Within r2SCAN, VRuRhGa in P4mm is found to have a net spin moment of 0.29 Bohr magnetons per atom.

Within r2SCAN+U, Li4MnCr3O8 in C2/m is found to have a net spin moment of 0.00 Bohr magnetons per atom.

Within r2SCAN, CeZr2GeO8 in I-42m is found to have a net spin moment of 0.00 Bohr magnetons per atom.

V(CO3)2 in P21/c was studied in r2SCAN+U, where its net spin moment equals 0.11 Bohr magnetons per atom.